First-principles data

Formula; Space group; System; Functional; Remark; Result; observed
La2PdAgSb4; No. 115; -; r²SCAN+rVV10; -; "NN Ag–Sb separation 2.76 Å; NN Pd–Sb separation 2.76 Å; d_NN(Sb–Sb) 3.15 Å; NN La–Sb separation 3.30 Å"; -
Mg3HgSe4; No. 25; -; DFT-PBEsol; without LO-TO splitting; highest Γ-point phonon frequency 304 cm⁻¹; -
CdBe3Te4; Pmn21; -; r²SCAN+rVV10; -; "shear modulus μ 31 GPa; tensile modulus 79 GPa"; -
Co5B16; Pmma; at 600 K; DFT (r2SCAN); -; "phonon frequency at which cumulative κ_lat reaches 50% of the total 118 cm⁻¹; phonon frequency at which cumulative κ_lat reaches 90% of the total 432 cm⁻¹"; -
TbPd2Sn; Fm-3m; -; DFT (r2SCAN); -; "C11 152 GPa; C12 103 GPa; C44 17.4 GPa"; -
CaLa2S4; I-42d; at 300 K; DFT (r2SCAN); -; "lattice thermal conductivity κ_L in the a direction 1.7 W/(m·K); b-axis lattice thermal conductivity 1.7 W/(m·K); lattice thermal conductivity κ_l in the c direction 1.6 W/(m·K)"; CaLa2S4 (I-43d): thermal conductivity 1.7 W/(m K)
SnBr4·5H2O; No. 15; -; DFT (r2SCAN); -; r2SCAN band gap without spin-orbit coupling 2.83 eV; -
Y6PdSb2; No. 189; -; r²SCAN+rVV10; -; "Sb 5p orbital occupancy per atom 3.8; Sb 5p-band center vs. E_F (occupied states) -3.23 eV"; -
Cs2Li2US4; No. 12; -; r²SCAN+rVV10; -; "E above hull 0.0 meV atom⁻¹; cohesive energy of the solid 4.26 eV/atom; theoretical density 4.60 g/cm3; spin-orbit-corrected formation energy per atom -1.689 eV/atom"; -
WTe2 (tungsten ditelluride); No. 31; -; AM05; it relaxed far from the starting structure; spin magnetic moment of W 0.00 μB; -
MgCN2 (magnesium cyanamide); No. 194; copper at the magnesium position; r²SCAN with HSE06 band edges; -; "no. of unpaired e⁻ (charge +1) 2; no. of unpaired e⁻ (charge 0) 1; no. of unpaired e⁻ (charge -1) 0.00"; -
LaMnIrGe2; No. 119; -; r²SCAN+SOC; -; iridium orbital moment m_orb for the [1 0 −0.02] spin direction 0.004 μB; -
YbZn2Sb2; No. 164; -; r²SCAN+rVV10; -; bulk modulus K 55 GPa; -
YZnPO; No. 129; -; DFT (r2SCAN); -; "average QTAIM atomic volume of Y 13.7 Å^3; average QTAIM atomic volume of Zn 12.8 Å^3; average QTAIM atomic volume of P 26.1 Å^3; average QTAIM atomic volume of O 12.8 Å^3"; -
La2FeC4; Ibam; -; DFT (r2SCAN); -; "ω_p 1.88 eV; square root of the mean-square Fermi velocity 2.32 ×10⁵ m/s; bulk resistivity × electron mean free path 34.0 ×10⁻¹⁶ Ω m²; minimum unscreened plasma frequency 1.10 eV; maximum plasma energy ħω_p 2.73 eV; figure of merit ρλ along the optimal transport axis 17.5 ×10⁻¹⁶ Ω m²"; -
wurtzite gallium phosphide; -; -; DFT (r2SCAN); -; "Fröhlich coupling constant α_h 0.22; Fröhlich α for electrons 0.15"; -
SrBiSb; No. 63; -; r²SCAN+rVV10; -; theoretical density 7.19 g/cm3; -
Nb2Co4AlGa; No. 123; 1 + 1 superlattice; DFT-PBEsol; -; "mean density of states in a window of roughly ±0.4 eV centred on E_F 0.521 states/eV per atom; spin polarization near the Fermi level 11.97 %; max. atomic spin moment m_s 0.994 μB; MAE (positive for easy axis) 0.000 meV atom⁻¹; E_MCA/V (easy axis positive) 0.005 MJ/m³; M_orb for the most magnetic atomic species 0.034 μB"; -
La5CoSb2; No. 55; -; r²SCAN+rVV10; -; "imaginary part of the interband dielectric function at 0.5 eV 61; imaginary part of the interband dielectric function at 0.75 eV 40; imaginary part of the interband dielectric function at 1 eV 29; imaginary part of the interband dielectric function at 1.25 eV 16; imaginary part of the interband dielectric function at 1.5 eV 12; imaginary part of the interband dielectric function at 2 eV 15"; -
Pd2CuSn; No. 225; -; DFT (r2SCAN); -; formation energy -0.39 eV/atom; -
MgMnBi2S4Cl2; No. 12; (0 1 0)-oriented surface, 3.8 Å film; r²SCAN+rVV10; "not the ground state; doubtful: it includes the strain energy of another functional's geometry"; E_surf 0.41 J m⁻²; -
HfF4; Fmmm; no spin; DFT (r2SCAN); -; calculated band-gap energy 5.74 eV; -
RbCuO2; No. 63; (1 0 0)-oriented surface, 12.1 Å film; DFT (LDA); doubtful: it includes the strain energy of another functional's geometry; E_surf 0.32 J m⁻²; -
Ba2ThI8; No. 12; -; r²SCAN+rVV10; -; "E above hull 72 meV atom⁻¹; cohesive energy of the solid 3.75 eV/atom; theoretical density 4.84 g/cm3; spin-orbit-corrected formation energy per atom -1.692 eV/atom"; -